Simulation summary

H4NF (P-43m) / vdW-DF3-opt2 / unit cell volume 34.84 Å³ / number of formula units Z 1 / volume per atom 5.806 Å³
ordered ZnS0.4Se0.2Te0.4 (Cm) / Stillinger-Weber (force field) / unit cell volume (20 atoms) 477.7 Å³
ordered Ta0.5Nb0.5N (Pc) / DFT (PBEsol) / unit cell volume (8 atoms) 85.22 Å³ / volume per atom 10.65 Å³
Zn2BeTe3 (Cc) / r2SCAN+rVV10 / unit cell volume (24 atoms) 625.7 Å³
KCoP2O7 (P-1) / PBE+U / unit cell volume 295.2 Å³ / number of atoms in the cell 22
PtNi2 (Immm) / EAM (force field) / unit cell volume 70.83 Å³ / number of formula units Z 2 / volume per atom 11.81 Å³
BaAgO4 (P-1) / hybrid DFT (HSE06) / unit cell volume 192.0 Å³ / number of atoms in the cell 12 / volume per atom 16.00 Å³
RbGaGeS4 (P2_1) / r2SCAN+rVV10 / unit cell volume 753.2 Å³ / number of atoms in the cell 28
ThCr2Si2-type LaPd2As2 / DFT (PBEsol) / unit cell volume 189.9 Å³ / number of atoms in the cell 10
FrCs3Br4 (Cmmm) / B1WC / unit cell volume (Z = 2) 763.4 Å³
MgYRh2Sn2 (P-3m1) / hybrid DFT (HSE06) / unit cell volume 119.6 Å³ / number of formula units Z 1 / volume per atom 19.93 Å³
Cd6TeSe5 (P31m) / PET-MAD-S 1.6 (machine-learned potential) / unit cell volume (Z = 1) 358.4 Å³
Ba4Au2O (P2_1/m) / DFT (r2SCAN) / unit cell volume 527.8 Å³ / number of formula units Z 2
CuBS2 (I-42d) / DFT (r2SCAN) / unit cell volume 225.0 Å³ / number of atoms in the cell 16
La7Ge2As5 (Cmmm) / r2SCAN+rVV10 / unit cell volume 810.0 Å³ / number of atoms in the cell 28
NH4AlBr4 (I4_1/a) / r2SCAN+rVV10 / unit cell volume 814.0 Å³ / number of formula units Z 4 / volume per atom 20.35 Å³
Be2Al3As3I4 (C2) / HSE06+D3 / unit cell volume 1259 Å³ / number of atoms in the cell 48
CsAgZnSe2 (I-4m2) / hybrid DFT (HSE06) / unit cell volume 277.2 Å³ / number of formula units Z 2
Al2GeS4 (P-3m1) / r2SCAN+D4 / unit cell volume 148.7 Å³ / number of formula units Z 1 / volume per atom 21.24 Å³
Mg3Al2SnO8 (Cm) / MACE-MPA-0 (machine-learned potential) / unit cell volume (Z = 2) 309.4 Å³
TiTaWCo9 (P3m1) / PET-OMat-S (machine-learned potential) / unit cell volume (12 atoms) 140.1 Å³
Sr2Ir3Zn9 (C2/c) / DFT (r2SCAN) / unit cell volume 987.8 Å³ / number of atoms in the cell 56 / volume per atom 17.64 Å³
AgZn2Ga (R3m) / N12 / unit cell volume (hexagonal axes, Z = 3) 189.9 Å³
LaCuAuGa2 (I-4m2) / PET-OMAD-S (machine-learned potential) / unit cell volume (10 atoms) 191.4 Å³
Cs2AmF6 (P-3m1) / DFT (r2SCAN) / unit cell volume (Z = 1) 185.4 Å³ / volume per atom 20.60 Å³
B19 VPt (Pmma) / r2SCAN+SOC / unit cell volume (4 atoms) 55.90 Å³
NbPS (Immm) / DFT (r2SCAN) / unit cell volume (Z = 4) 196.2 Å³ / volume per atom 16.35 Å³
TiNbCo4 (F-43m) / PET-MAD-S 1.6 (machine-learned potential) / unit cell volume (24 atoms) 290.1 Å³
K3Li2IO6 (C2/m) / DFT (r2SCAN) / unit cell volume (Z = 2) 369.8 Å³ / volume per atom 15.41 Å³
FeAl3 (iron trialuminide) (P4_2/mnm) / r2SCAN+rVV10 / unit cell volume (Z = 4) 242.8 Å³ / volume per atom 15.17 Å³
Ba3Sn2O7 (I4/mmm) / DFT (r2SCAN) / unit cell volume 371.0 Å³ / number of atoms in the cell 24 / volume per atom 15.46 Å³
ordered Cd0.2Zn0.8O (I4/mmm) / hybrid DFT (HSE06) / unit cell volume 212.7 Å³ / number of atoms in the cell 20